Simulation summary

| crystal | symmetry | method | MLIP ratio of the top to the bottom of the first phonon gap (1 if gapless) | zero-point energy from a machine-learned potential [meV/atom] | vibrational entropy at 298 K from a machine-learning potential [J/(mol K)] |
|---|---|---|---|---|---|
| MoO5Zn2 | C2/m, monoclinic | PET-MAD, harmonic, on a structure that the potential relaxed and DFT didn't | 1.13 | 63.2 | 192.0 |
| Al2MgO6Ti | P6_3mc, hexagonal | PET-MAD, harmonic, on a structure that the potential relaxed and DFT didn't | 1 | 81.7 | 133 |